Simulation summary

Compound & Space group & System & Theory & Remark & Result \\
\hline
YNi$_2$ & Fd$\bar{3}$m & - & PBEsol+DMFT & - & largest lasting moment of a d shell in the paramagnet 0.039 μB; largest instantaneous moment of a d shell 1.020 μB; mass enhancement of the quasiparticles 1.237 \\
AgFe$_2$SbTe$_4$ & Aem2 & +2.4% isotropic strain within the (001) plane & PBEsol+DMFT & - & largest lasting moment of a d shell in the paramagnet 2.594 μB; largest instantaneous moment of a d shell 2.759 μB \\
Ti$_2$CrN & P$\bar{3}$m1 & - & PBEsol+DMFT & - & largest lasting moment of a d shell in the paramagnet 2.247 μB; largest instantaneous moment of a d shell 2.981 μB \\
SrV2O5 & P21/m & Na substituting for Sr, 1 in 4 & PBEsol+DMFT & - & largest lasting moment of a d shell in the paramagnet 0.993 μB; largest instantaneous moment of a d shell 1.586 μB \\
MgRh4CoGa2 & P4/mmm & +3.6% shear strain between [001] and [110] & PBEsol+DMFT & - & largest lasting moment of a d shell in the paramagnet 1.963 μB; largest instantaneous moment of a d shell 2.083 μB \\
FeNbO$_4$ & Cmmm & - & PBEsol+DMFT & not the ground state & largest lasting moment of a d shell in the paramagnet 4.674 μB; largest instantaneous moment of a d shell 4.708 μB \\
Co$_4$Pd$_3$Ru & Immm & - & PBEsol+DMFT & - & largest lasting moment of a d shell in the paramagnet 1.541 μB; largest instantaneous moment of a d shell 1.862 μB; mass enhancement of the quasiparticles 4.206 \\
RhTeBr & P3m1 & - & PBEsol+DMFT & - & largest lasting moment of a d shell in the paramagnet 0.000 μB; largest instantaneous moment of a d shell 1.153 μB \\
Co$_3$Si & Fm$\bar{3}$m & in the unit cell of Ru$_3$Si & PBEsol+DMFT & - & largest lasting moment of a d shell in the paramagnet 1.847 μB; largest instantaneous moment of a d shell 1.973 μB \\
Zr$_2$MoAg & P4/mmm & - & PBEsol+DMFT & - & largest lasting moment of a d shell in the paramagnet 0.097 μB; largest instantaneous moment of a d shell 1.710 μB; mass enhancement of the quasiparticles 1.036 \\
ScTiAg$_4$ & P4/mmm & - & PBEsol+DMFT & - & largest lasting moment of a d shell in the paramagnet 0.591 μB; largest instantaneous moment of a d shell 1.770 μB; mass enhancement of the quasiparticles 1.624 \\
Co2NiSi2 & R3m & - & PBEsol+DMFT & - & largest lasting moment of a d shell in the paramagnet 0.126 μB; largest instantaneous moment of a d shell 1.355 μB; mass enhancement of the quasiparticles 1.353 \\
CoPdAg2In & P3m1 & +2.4% biaxial strain in the (0001) plane & PBEsol+DMFT & - & largest lasting moment of a d shell in the paramagnet 1.909 μB; largest instantaneous moment of a d shell 1.978 μB \\
MnNi$_7$ & P4/mmm & - & PBEsol+DMFT & - & largest lasting moment of a d shell in the paramagnet 3.529 μB; largest instantaneous moment of a d shell 3.689 μB \\
SrCr$_2$As$_2$ & I4/mmm & neutral As vacancy (VAs), 25 atoms/cell & PBEsol+DMFT & not the ground state & largest lasting moment of a d shell in the paramagnet 3.904 μB; largest instantaneous moment of a d shell 4.067 μB \\
B2 RuAl & Pm$\bar{3}$m & - & PBEsol+DMFT & - & largest lasting moment of a d shell in the paramagnet 0.132 μB; largest instantaneous moment of a d shell 1.407 μB; mass enhancement of the quasiparticles 1.202 \\
VReFe4 & F-43m & - & PBEsol+DMFT & - & largest lasting moment of a d shell in the paramagnet 0.647 μB; largest instantaneous moment of a d shell 1.903 μB; mass enhancement of the quasiparticles 1.740 \\
Ca$_2$CoNi$_3$P$_4$ & P$\bar{4}$m2 & - & PBEsol+DMFT & - & largest lasting moment of a d shell in the paramagnet 0.443 μB; largest instantaneous moment of a d shell 1.456 μB; mass enhancement of the quasiparticles 1.406 \\
La$_3$Fe$_2$O$_7$ & I4/mmm & - & PBEsol+DMFT & - & largest lasting moment of a d shell in the paramagnet 4.665 μB; largest instantaneous moment of a d shell 4.697 μB \\
MnFe$_4$Al$_3$ & P4/mmm & substitutional Zn on the Al site (ZnAl) (8-fold site), 1/12 substitution & PBEsol+DMFT & - & largest lasting moment of a d shell in the paramagnet 1.790 μB; largest instantaneous moment of a d shell 2.540 μB \\
RuIrCo & P3m1 & P = 4 GPa & PBEsol+DMFT & - & largest lasting moment of a d shell in the paramagnet 0.620 μB; largest instantaneous moment of a d shell 1.593 μB; mass enhancement of the quasiparticles 1.677 \\
ScPd$_5$Sb & P4/mmm & - & PBEsol+DMFT & - & largest lasting moment of a d shell in the paramagnet 0.018 μB; largest instantaneous moment of a d shell 0.673 μB; mass enhancement of the quasiparticles 1.015 \\
Sr$_2$TiTaO$_6$ & Fm$\bar{3}$m & - & PBEsol+DMFT & - & largest lasting moment of a d shell in the paramagnet 0.266 μB; largest instantaneous moment of a d shell 1.307 μB \\
CoNi & R$\bar{3}$m & - & PBEsol+DMFT & - & largest lasting moment of a d shell in the paramagnet 0.938 μB; largest instantaneous moment of a d shell 1.660 μB; mass enhancement of the quasiparticles 2.366 \\